Computed values

NiGe$_{2}$ (Fm$\bar{3}$m, no. 225) by PBEsol+DMFT → electronic specific heat coefficient C$_{el}$/T 2.784 mJ/(mol K²)
LaCoC$_{2}$ (P4$_{1}$, no. 76) by PBEsol+DMFT → electronic specific heat coefficient C$_{el}$/T 2.612 mJ/(mol K²)
CrCo$_{2}$ZnC (P4/mmm, no. 123) by DFT (r2SCAN) → energy above the ground-state hull 111 meV per atom, cohesive energy (E$_{coh}$) 4.33 eV atom⁻¹, DOS at the Fermi level 0.69 per eV per atom, bare Sommerfeld coefficient 8.10 mJ/(mol K²), ρ$_{calc}$ 7.52 g cm⁻³
Hf$_{6}$NiGe$_{2}$ (P$\bar{6}$2m, no. 189) by DFT (r2SCAN) → energy above the ground-state hull 31 meV per atom, cohesive energy (E$_{coh}$) 6.18 eV atom⁻¹, DOS at the Fermi level 0.74 per eV per atom, bare Sommerfeld coefficient 15.75 mJ/(mol K²), ρ$_{calc}$ 12.42 g cm⁻³, E$_{form}$ (SOC) -0.562 eV atom⁻¹
Cr$_{3}$Mn$_{2}$ (I4/mmm, no. 139) by r2SCAN+DMFT at 600 K with a fixed double counting → magnetic-ion contribution to the states at the poorer edge of the DMFT gap (0 if there is no gap or a wide band sets it) 0.00 %, electronic heat capacity coefficient by DMFT 37.0 mJ/(mol K²)
Nb$_{2}$AlC (R$\bar{3}$m, no. 166) by PBEsol+DMFT → electronic specific heat coefficient C$_{el}$/T 5.496 mJ/(mol K²) [experiment: Nb2AlC (MAX phase, P63/mmc): Sommerfeld coefficient 6 mJ/(mol K²) (low-temperature heat capacity)]
MgNiIr$_{2}$ (C2/m, no. 12) by DFT (r2SCAN) → energy above the ground-state hull 108 meV per atom, cohesive energy (E$_{coh}$) 5.30 eV atom⁻¹, DOS at the Fermi level 0.84 per eV per atom, bare Sommerfeld coefficient 7.96 mJ/(mol K²), ρ$_{calc}$ 14.05 g cm⁻³, E$_{form}$ (SOC) -0.153 eV atom⁻¹
Ru$_{3}$GaGe$_{2}$ (P4/mmm, no. 123) by DFT (r2SCAN) → energy above the ground-state hull 8 meV per atom, cohesive energy (E$_{coh}$) 5.20 eV atom⁻¹, DOS at the Fermi level 0.26 per eV per atom, bare Sommerfeld coefficient 3.66 mJ/(mol K²), ρ$_{calc}$ 10.59 g cm⁻³